* orthorhombic perovskite CaCoO$_3$: r2SCAN+U crystal density 4.53 g/cm^3, formation energy with respect to competing phases 102 meV/atom, D(E$_F$) 0.04 per eV per atom
* zirconium scandium nitride ZrScN$_2$ [P4/mmm]: PET-OMAD-S (machine-learned potential) isotropic shear modulus μ (Hill approximation) 168.0 GPa, E$_{VRH}$ 404.2 GPa, maximum phonon frequency at Γ (simulation cell) 535.9 cm⁻¹, E$_{mix}$ (ref. ZrN and ScN, both Fm-3m) -44.19 meV/atom, ν (Hill average) 0.203, longitudinal sound velocity v$_l$ (polycrystalline) 8.694 km s⁻¹